Computed values

crystal, space group, functional, atomization energy per atom [eV per atom], density of states at the Fermi level [per eV per atom], γ_bare [mJ/(mol K²)], theoretical density [g/cm³], formation energy with SOC [eV per atom]
In5Te, Cm, DFT-r2SCAN, 2.47, 0.41, 5.88, 6.65, -0.088